CaLaFe2O6 in R32, neutral La-on-Ca antisite, 40-atom cell, from the pure elements by r2SCAN+rVV10 (remark: doubtful: it includes the strain energy of another functional's geometry) -> formation energy -2.15 eV
kesterite Ag2ZnSiSe4, temperature: 300 K by DFT-r2SCAN -> lattice thermal conductivity 0.56 W/(m K), isotopically pure lattice thermal conductivity 0.56 W/(m K), lattice thermal conductivity in 100 nm grains 0.50 W/(m K), lattice thermal diffusivity 0.35 mm²/s, isochoric heat capacity 1.61 MJ/(m³ K), heat capacity weighted anharmonic linewidth percent of frequency 5.4
LaNi4Sb3O12(10-1) surface in No. 1 by DFT-r2SCAN -> surface energy 1.07 J/m²
ordered BeCd0.5Zn1.5Se3 in No. 156 by PET-OMat-S (machine-learned potential) -> lowest optical phonon at the zone centre (negative if imaginary) 32.13 cm⁻¹
RuGa3 in No. 136 by r2SCAN with spin–orbit coupling (remark: The undoped crystal's own electrons and holes change the coefficient by 10 μV/K or more up to 10¹⁸ per cm³ at 600 K and up to 10¹⁹ at 900 K, and the second set's often at heavier doping and lower temperature too. Those values hang on the gap, and on giving electrons and holes the same relaxation time. HSE06 gives these bands a gap of 0.80 eV) -> undoped conductivity over relaxation time (300 K) 4.2e-05 ×10¹⁸ per Ω m s, undoped conductivity over relaxation time (600 K) 0.035 ×10¹⁸ per Ω m s, undoped conductivity over relaxation time (900 K) 0.43 ×10¹⁸ per Ω m s
CdH2Cl2 in No. 12 by r2SCAN+rVV10 -> hole density of states mass 13 m_e, effective density of valence states at 300 K 1.2e+21 per cm³, distance to the next valence band 0.00 eV
Fr2NaDyI6 in No. 225 by r2SCAN+rVV10 -> formation energy -1.67 eV per atom
K4FeTe3 in No. 11 by DFT-r2SCAN -> largest atomic moment 3.32 μB, magnetisation 0.00 T, lead of parallel spins over the best other order -5 meV per magnetic atom
Ni6Zn2N in Fm-3m by DFT-HSE06 -> formation energy -0.12 eV per atom
Ca2Au3 in No. 127 by DFT-r2SCAN (remark: elastically unstable) -> elastic constant (C11) 61.8 GPa, elastic constant (C12) 63.1 GPa, elastic constant (C13) 49.8 GPa, elastic constant (C33) 82.6 GPa, elastic constant (C44) 31.7 GPa, elastic constant (C66) 25.9 GPa
GdPtBi in No. 216 by r2SCAN+rVV10 -> mean Bader charge (Gd) 1.61 e, mean Bader charge (Pt) -1.43 e, mean Bader charge (Bi) -0.18 e
Cu2Au5Al in No. 55 by DFT-HSE06 -> calculated band gap 0.00 eV
CaAgAs in No. 189, hole carriers by r2SCAN with spin–orbit coupling (remark: The undoped crystal's own electrons and holes change the coefficient by 10 μV/K or more up to 10¹⁸ per cm³ at 300 K, up to 10¹⁹ at 600 K and up to 10¹⁹ at 900 K, and the second set's often at heavier doping and lower temperature too. Those values hang on the gap, and on giving electrons and holes the same relaxation time. r2SCAN usually makes a gap too narrow. HSE06 gives these bands a gap of 0.07 eV) -> highest power factor over relaxation time (300 K) 4.0 ×10¹⁰ W/(m K² s), highest power factor over relaxation time (600 K) 7.1 ×10¹⁰ W/(m K² s), highest power factor over relaxation time (900 K) 11 ×10¹⁰ W/(m K² s)
Hg2Te2Se3S in Cm, -1.5% biaxial strain in the (001) plane by EV93 -> calculated band gap 0.64 eV
Sb4(P2Se6)3 in No. 14, chlorine incorporated on the selenium sublattice, crystallographic site 4e at (0.16, 0.65, 0.11), synthesis conditions most favoring the defect by r2SCAN+rVV10 with HSE06 band edges (remark: further charges may be stable) -> formation energy with Fermi level at valence band top (charge +1) -0.45 eV, formation energy with Fermi level at valence band top (charge -1) 2.12 eV
Ir6Cu6Al11Ga in P1, close pair by r2SCAN+D3(BJ)-ATM -> density of states within about 0.4 eV of the Fermi level 0.086 states/eV per atom